With HSE06+BSE, we obtain for Sc5AlB2N8 in P3m1 (at 3 GPa) a refractive index at 589 nm with excitons of 2.634.